Calculated properties

- CaGe3S4 (Pm): r2SCAN+rVV10 ΔEf -0.78 eV/atom
- Sc3NbSn2C2 (P3m1): DFT-r2SCAN imaginary part of the interband dielectric function at 0.5 eV 49, imaginary part of the interband dielectric function at 0.75 eV 32, imaginary part of the interband dielectric function at 1 eV 18, imaginary part of the interband dielectric function at 1.25 eV 21, imaginary part of the interband dielectric function at 1.5 eV 20, imaginary part of the interband dielectric function at 2 eV 20
- cesium hexafluoroplatinate(IV) (Fm-3m): DFT-r2SCAN E_above_hull 0.0 meV atom⁻¹, cohesive energy (E_coh) 3.77 eV/atom, D_calc 5.18 g/cm3, formation energy E_f calculated with spin–orbit coupling (SOC) -2.419 eV/atom
- Y5Pt2O12 (C2/m): DFT-r2SCAN Bader volume averaged over Y sites 12.6 Å^3, Bader volume averaged over Pt sites 11.8 Å^3, Bader volume averaged over O sites 13.8 Å^3